CsBiIn2O6 in P63/m / DFT-r2SCAN / total magnetic moment per formula unit: 0.00 μB
Ba2Ca7B18S36 in P-3 / DFT-r2SCAN / net magnetic moment: 0.00 μB per formula unit
Ti2FeIr2PdAl2 in P-4m2 / TM (remark: another spin order may be lower) / net moment per formula unit: 0.56 μB
Co2(AsO4)Cl in P21/m / DFT-PBEsol / net moment per formula unit: 0.00 μB
BeMoO4 in P63mc / DFT-r2SCAN / magnetic moment: 0.00 μB per formula unit
Mg2Mn2P2O in I4/mmm / r2SCAN+rVV10 / total spin moment per formula unit: 0.00 μB
SrHf3C2N2 in R-3m / DFT-r2SCAN / total magnetic moment: 0.00 μB per formula unit
Sc2PtSi2 in C2/m / DFT-r2SCAN / total magnetic moment: 0.52 μB per formula unit
RbTlW2O8 in C2/c / r2SCANh / net moment: 0.00 μB/formula unit
Rb2Mn2USe6 in C2/m / r2SCAN+rVV10 / net magnetic moment: 10.00 μB/formula unit
NiCu in Pm-3m / revTPSS / net moment m per formula unit: 0.20 μB
Cu2Co5O8 in P2/m / r2SCAN+U / net moment m per formula unit: 0.00 μB
Nd3Te4 in I-43d / r2SCAN+rVV10 (remark: 4f moments left out) / magnetic moment per formula unit: 0.00 μB
CrSi in Cmcm / DFT-r2SCAN / magnetic moment: 0.00 μB per formula unit
Ba8MgZn2 in C2/m / DFT-r2SCAN / total magnetic moment: 1.20 μB per formula unit
GaVSe3 in P21/m / r2SCAN+rVV10 / magnetic moment: 0.00 μB/formula unit
Gd2WO6 in P212121 / DFT-r2SCAN (remark: the magnetic order is undecided) / net magnetic moment: 0.00 μB per formula unit
Mg2CuAs2O8 in P-1 / HISS (remark: other calculations of this phase find no net moment) / magnetic moment per formula unit: 1.00 μB
TlAsTe2 in R-3m / r2SCAN+rVV10 / total spin moment: 0.00 μB/formula unit
CsPd4P3 in P4/mmm / DFT-r2SCAN / total magnetic moment: 0.00 μB per formula unit
FeNi6Sb in P4/mmm / DFT (LDA) (remark: other calculations of this phase find no net moment) / total spin moment: 5.09 μB per formula unit
BaHg2TcF8 in P-1 / DFT-r2SCAN / magnetic moment: 0.00 μB per formula unit
Co2O(PO4) in I41/amd / DFT-r2SCAN / magnetic moment per formula unit: 0.00 μB
Cd2CoF6 in P42/mnm / r2SCAN+U / total magnetic moment: 0.00 μB per formula unit
CeY2In3 in P4/mmm / DFT-PBEsol (remark: doubtful; another spin order may be lower) / magnetic moment per formula unit: 0.56 μB
Ni6InSb in Fm-3m / DFT-r2SCAN (remark: the magnetic order is undecided) / net magnetic moment: 0.28 μB per formula unit
Zr2TiCu3 in P4/mmm / WC (remark: another spin order may be lower) / net moment: 0.56 μB/formula unit
Hg2ZnS3 in P1 / r2SCAN+rVV10 / net magnetic moment: 0.00 μB/formula unit
FePtO3 in Cmmm / DFT-r2SCAN (remark: another spin order may be lower) / magnetic moment: 3.10 μB/formula unit
Cr3Te4 in C2/m / DFT-r2SCAN / magnetic moment per formula unit: 10.00 μB
SnF3 in Fm-3m / r2SCAN+rVV10 / magnetic moment: 0.00 μB per formula unit
GdB in R-3m / r2SCAN+rVV10 / net moment per formula unit: 7.89 μB